Computed values

According to DFT-PBEsol, tetragonal indium gallium antimonide In2GaSb3 (No. 119) has a conventional cell volume of 391.0 Å³, a number of atoms in the cell of 12 and a volume per atom of 32.58 Å³. At the optB88-vdW level, tetragonal zinc tin sulfide ZnSnS2 (No. 99) shows a conventional cell volume (4 atoms) of 95.64 Å³ and a volume per atom of 23.91 Å³. According to DFT-r2SCAN, VFe6Sn (P4/mmm) has a conventional cell volume of 103.6 Å³, a number of formula units Z of 1 and a volume per atom of 12.95 Å³. According to MACE-MPA-0 (machine-learned potential), orthorhombic chromium molybdenum silicide Cr2MoSi (No. 40) has a conventional cell volume (16 atoms) of 201.6 Å³.